crystal & space group & theory & field gradient Vzz (N) [×10²¹ V/m²] & field gradient's asymmetry (N) & quadrupole coupling size (N) [MHz] & highest NQR line (N) [MHz] & field gradient Vzz (Cu) [×10²¹ V/m²] & field gradient's asymmetry (Cu) \\
\hline
CuC$_{4}$ONH$_{7}$Cl & C2/m & r2SCAN+rVV10 & -7.32 & 0.03 & 3.62 & 2.74 & -3.86 & 0.29 \\